Simulation summary

monoclinic LiAgMgS2 (P2/m) by GGA-PBE → computed E_gap 2.15 eV